At the GGA-PBEsol level, orthorhombic CaThF₆ [Cmmm] shows a mass density of 6.39 g/cc.
At the r²SCAN+rVV10 level, 6R-CaGe2 [R-3m] shows a mass density of 4.44 g/cc, a decomposition energy ΔE_d (compound minus competing phases) of -56 meV per atom, an atomization energy per atom of 4.02 eV per atom and a DOS at E_F of 0.11 per eV per atom.
According to PBE+D3(BJ), trigonal ordered Sn₀.₈Si₀.₂Se₂ [P-3m1] has a mass density of 5.831 g/cc, a mean nearest-neighbour distance of 2.678 Å, a unit-cell edge length a of 3.761 Å, a c-axis lattice parameter of 30.05 Å and a Si-site bond length averaged over the 6 nearest neighbours of 2.565 Å.
According to GGA-PBE, VPt3 [P63/mmc] has a mass density of 17.62 g/cc, a decomposition energy ΔE_d (compound minus competing phases) of 20 meV per atom, an atomization energy per atom of 5.94 eV per atom and a DOS at E_F of 1.24 per eV per atom.